We ran r²SCAN+U, harmonic, at constant volume on tetragonal lithium nickel manganese oxide Li₂NiMnO₄ in No. 119 and found that its harmonic isochoric heat capacity at 298 K from r2SCAN with a Hubbard U correction is 152.8 J/(mol K). We ran r²SCAN+U, harmonic, at constant volume on monoclinic lithium tungsten oxide Li₄WO₅ in No. 8 and found that its harmonic isochoric heat capacity at 298 K from r2SCAN with a Hubbard U correction is 183 J/(mol K).